Calculated properties

1. rhombohedral NbRu (#166): SevenNet-l3i5 (machine-learned potential) unit cell volume (hexagonal axes) 97.75 Å³, number of formula units Z 3
2. tetragonal CuNiCl4 (#82): DFT-r2SCAN cell volume 294.6 Å³, number of formula units Z 2